Task: estimate the r2SCAN result for TiPd9In2 (P4/mmm).
Answer: distance to the convex hull 11 meV atom⁻¹, cohesion energy 4.42 eV per atom, electronic DOS g(EF) 0.55 per eV per atom, unenhanced Sommerfeld coefficient γ 15.5 mJ/(mol K²) and D_calc 10.97 g cm⁻³

Q: What does r2SCAN give for Ni3RuPt12 (P4/mmm)?
A: The distance to the convex hull is 28 meV atom⁻¹, the cohesion energy is 5.58 eV per atom, the electronic DOS g(EF) is 1.19 per eV per atom, the unenhanced Sommerfeld coefficient γ is 45.0 mJ/(mol K²), the D_calc is 18.73 g cm⁻³ and the formation energy with SOC is -0.046 eV per atom.

Q: What does r2SCAN give for Sc4AsS3 (Cmmm)?
A: The distance to the convex hull is 12 meV atom⁻¹, the cohesion energy is 5.47 eV per atom, the electronic DOS g(EF) is 0.46 per eV per atom, the unenhanced Sommerfeld coefficient γ is 8.72 mJ/(mol K²) and the D_calc is 3.96 g cm⁻³.

Task: estimate the r2SCAN result for Sc6AgAu5 (Cmmm).
Answer: distance to the convex hull 3 meV atom⁻¹, cohesion energy 4.45 eV per atom, electronic DOS g(EF) 0.62 per eV per atom, unenhanced Sommerfeld coefficient γ 17.5 mJ/(mol K²), D_calc 9.68 g cm⁻³ and formation energy with SOC -0.799 eV per atom

Task: estimate the r2SCAN result for Sr3Pt2Ga9 (Immm).
Answer: distance to the convex hull 91 meV atom⁻¹, cohesion energy 3.62 eV per atom, electronic DOS g(EF) 0.34 per eV per atom, unenhanced Sommerfeld coefficient γ 11.1 mJ/(mol K²), D_calc 7.46 g cm⁻³ and formation energy with SOC -0.594 eV per atom

Q: What does r2SCAN give for Mg2Pd5Ag (I4/mmm)?
A: The distance to the convex hull is 19 meV atom⁻¹, the cohesion energy is 3.79 eV per atom, the electronic DOS g(EF) is 0.68 per eV per atom, the unenhanced Sommerfeld coefficient γ is 12.80 mJ/(mol K²) and the D_calc is 9.22 g cm⁻³.

Task: estimate the r2SCAN result for PtRhO4 (I41md).
Answer: distance to the convex hull 11 meV atom⁻¹, cohesion energy 4.53 eV per atom, electronic DOS g(EF) 0.37 per eV per atom, unenhanced Sommerfeld coefficient γ 5.16 mJ/(mol K²), D_calc 9.43 g cm⁻³ and formation energy with SOC -0.799 eV per atom

Q: What does r2SCAN give for Ca3YTi4O12 (Pm)?
A: The distance to the convex hull is 0.0 meV atom⁻¹, the cohesion energy is 6.65 eV per atom, the electronic DOS g(EF) is 0.20 per eV per atom, the unenhanced Sommerfeld coefficient γ is 9.6 mJ/(mol K²) and the D_calc is 4.39 g cm⁻³.

Task: estimate the r2SCAN+rVV10 result for Ba2CaPd3Bi4 (P-4m2).
Answer: distance to the convex hull 57 meV atom⁻¹, cohesion energy 3.78 eV per atom, electronic DOS g(EF) 0.45 per eV per atom, unenhanced Sommerfeld coefficient γ 10.6 mJ/(mol K²), D_calc 8.65 g cm⁻³ and formation energy with SOC -0.747 eV per atom

Task: estimate the r2SCAN result for Nb2MnSi2 (C2/m).
Answer: distance to the convex hull 73 meV atom⁻¹, cohesion energy 5.64 eV per atom, electronic DOS g(EF) 0.35 per eV per atom, unenhanced Sommerfeld coefficient γ 4.20 mJ/(mol K²) and D_calc 6.70 g cm⁻³

Task: estimate the r2SCAN result for YPd3Si2 (C2/m).
Answer: distance to the convex hull 10 meV atom⁻¹, cohesion energy 5.21 eV per atom, electronic DOS g(EF) 0.43 per eV per atom, unenhanced Sommerfeld coefficient γ 6.12 mJ/(mol K²) and D_calc 7.73 g cm⁻³

Task: estimate the r2SCAN result for HfPd6Ga (P4/mmm).
Answer: distance to the convex hull 1 meV atom⁻¹, cohesion energy 4.93 eV per atom, electronic DOS g(EF) 0.31 per eV per atom, unenhanced Sommerfeld coefficient γ 5.84 mJ/(mol K²), D_calc 12.08 g cm⁻³ and formation energy with SOC -0.703 eV per atom

Q: What does r2SCAN give for La2Ni4InAs3 (P-4m2)?
A: The distance to the convex hull is 77 meV atom⁻¹, the cohesion energy is 4.55 eV per atom, the electronic DOS g(EF) is 0.50 per eV per atom, the unenhanced Sommerfeld coefficient γ is 11.7 mJ/(mol K²) and the D_calc is 8.00 g cm⁻³.

Q: What does r2SCAN give for Zr3TaRu4 (Pmmm)?
A: The distance to the convex hull is 22 meV atom⁻¹, the cohesion energy is 6.90 eV per atom, the electronic DOS g(EF) is 0.48 per eV per atom, the unenhanced Sommerfeld coefficient γ is 8.96 mJ/(mol K²), the D_calc is 10.57 g cm⁻³ and the formation energy with SOC is -0.627 eV per atom.

Task: estimate the r2SCAN result for Zr3Rh2Cu (P4/mmm).
Answer: distance to the convex hull 63 meV atom⁻¹, cohesion energy 5.89 eV per atom, electronic DOS g(EF) 0.76 per eV per atom, unenhanced Sommerfeld coefficient γ 10.74 mJ/(mol K²) and D_calc 8.58 g cm⁻³

Task: estimate the r2SCAN result for Y2RuPt3Ga4 (P-4m2).
Answer: distance to the convex hull 26 meV atom⁻¹, cohesion energy 5.23 eV per atom, electronic DOS g(EF) 0.43 per eV per atom, unenhanced Sommerfeld coefficient γ 10.2 mJ/(mol K²), D_calc 10.4 g cm⁻³ and formation energy with SOC -0.930 eV per atom

Q: What does r2SCAN give for SrZn3In (I4mm)?
A: The distance to the convex hull is 71 meV atom⁻¹, the cohesion energy is 2.01 eV per atom, the electronic DOS g(EF) is 0.43 per eV per atom, the unenhanced Sommerfeld coefficient γ is 5.00 mJ/(mol K²) and the D_calc is 6.01 g cm⁻³.

Q: What does r2SCAN give for CaY2Ir9 (R-3m)?
A: The distance to the convex hull is 34 meV atom⁻¹, the cohesion energy is 6.75 eV per atom, the electronic DOS g(EF) is 0.87 per eV per atom, the unenhanced Sommerfeld coefficient γ is 24.5 mJ/(mol K²), the D_calc is 15.34 g cm⁻³ and the formation energy with SOC is -0.556 eV per atom.

Q: What does r2SCAN+rVV10 give for BaPdBi (P6_3/mmc)?
A: The distance to the convex hull is 0.0 meV atom⁻¹, the cohesion energy is 3.92 eV per atom, the electronic DOS g(EF) is 0.78 per eV per atom, the unenhanced Sommerfeld coefficient γ is 5.52 mJ/(mol K²), the D_calc is 8.05 g cm⁻³ and the formation energy with SOC is -0.836 eV per atom.

Task: estimate the r2SCAN result for SrGa2Si2 (P-3m1).
Answer: distance to the convex hull 114 meV atom⁻¹, cohesion energy 3.63 eV per atom, electronic DOS g(EF) 0.16 per eV per atom, unenhanced Sommerfeld coefficient γ 1.90 mJ/(mol K²) and D_calc 4.19 g cm⁻³

Q: What does r2SCAN give for AgGa8Al6 (P-3)?
A: The distance to the convex hull is 122 meV atom⁻¹, the cohesion energy is 3.03 eV per atom, the electronic DOS g(EF) is 0.30 per eV per atom, the unenhanced Sommerfeld coefficient γ is 10.6 mJ/(mol K²) and the D_calc is 5.06 g cm⁻³.

Q: What does r2SCAN give for Cr3GaC2 (P6_3/mmc)?
A: The distance to the convex hull is 8 meV atom⁻¹, the cohesion energy is 4.82 eV per atom, the electronic DOS g(EF) is 0.51 per eV per atom, the unenhanced Sommerfeld coefficient γ is 7.26 mJ/(mol K²) and the D_calc is 6.35 g cm⁻³.

Q: What does r2SCAN give for SrLa2Ru (R3m)?
A: The distance to the convex hull is 56 meV atom⁻¹, the cohesion energy is 4.17 eV per atom, the electronic DOS g(EF) is 0.50 per eV per atom, the unenhanced Sommerfeld coefficient γ is 4.76 mJ/(mol K²) and the D_calc is 5.08 g cm⁻³.

When UCu2Ge2 (I4/mmm) is measured, the Sommerfeld coefficient is 26.4 mJ/(mol K²) (ThCr2Si2 type).
Task: estimate the r2SCAN result for UCu2Ge2 (I4/mmm).
Answer: distance to the convex hull 0.0 meV atom⁻¹, cohesion energy 4.55 eV per atom, electronic DOS g(EF) 0.37 per eV per atom, unenhanced Sommerfeld coefficient γ 4.40 mJ/(mol K²), D_calc 9.91 g cm⁻³ and formation energy with SOC -0.334 eV per atom

Q: What does r2SCAN give for ScAg3Al2 (P6_3/mmc)?
A: The distance to the convex hull is 64 meV atom⁻¹, the cohesion energy is 3.51 eV per atom, the electronic DOS g(EF) is 0.36 per eV per atom, the unenhanced Sommerfeld coefficient γ is 5.10 mJ/(mol K²) and the D_calc is 6.67 g cm⁻³.

Q: What does r2SCAN give for Bi3TeO7 (C222_1)?
A: The distance to the convex hull is 136 meV atom⁻¹, the cohesion energy is 3.78 eV per atom, the electronic DOS g(EF) is 0.14 per eV per atom, the unenhanced Sommerfeld coefficient γ is 3.6 mJ/(mol K²), the D_calc is 8.54 g cm⁻³ and the formation energy with SOC is -1.009 eV per atom.

Task: estimate the r2SCAN result for SrCa2B18 (P4/mmm).
Answer: distance to the convex hull 0.0 meV atom⁻¹, cohesion energy 6.08 eV per atom, electronic DOS g(EF) 0.013 per eV per atom, unenhanced Sommerfeld coefficient γ 0.6 mJ/(mol K²) and D_calc 2.80 g cm⁻³

Task: estimate the r2SCAN result for Ca2Ag4ZnGa3 (P-4m2).
Answer: distance to the convex hull 77 meV atom⁻¹, cohesion energy 2.83 eV per atom, electronic DOS g(EF) 0.49 per eV per atom, unenhanced Sommerfeld coefficient γ 11.5 mJ/(mol K²) and D_calc 6.39 g cm⁻³

Q: What does r2SCAN give for SrCu5 (F-43m)?
A: The distance to the convex hull is 140 meV atom⁻¹, the cohesion energy is 3.45 eV per atom, the electronic DOS g(EF) is 0.53 per eV per atom, the unenhanced Sommerfeld coefficient γ is 7.50 mJ/(mol K²) and the D_calc is 7.35 g cm⁻³.

Q: What does r2SCAN give for Sc4ZrRu (P4/mmm)?
A: The distance to the convex hull is 41 meV atom⁻¹, the cohesion energy is 4.90 eV per atom, the electronic DOS g(EF) is 0.91 per eV per atom, the unenhanced Sommerfeld coefficient γ is 12.84 mJ/(mol K²) and the D_calc is 4.66 g cm⁻³.

Q: What does r2SCAN give for AcSnH (Cmcm)?
A: The distance to the convex hull is 0.0 meV atom⁻¹, the cohesion energy is 3.84 eV per atom, the electronic DOS g(EF) is 0.21 per eV per atom, the unenhanced Sommerfeld coefficient γ is 1.47 mJ/(mol K²), the D_calc is 8.17 g cm⁻³ and the formation energy with SOC is -0.796 eV per atom.

Q: What does r2SCAN give for K3Zn2F8 (R-3m)?
A: The distance to the convex hull is 125 meV atom⁻¹, the cohesion energy is 3.50 eV per atom, the electronic DOS g(EF) is 0.83 per eV per atom, the unenhanced Sommerfeld coefficient γ is 25.3 mJ/(mol K²) and the D_calc is 3.17 g cm⁻³.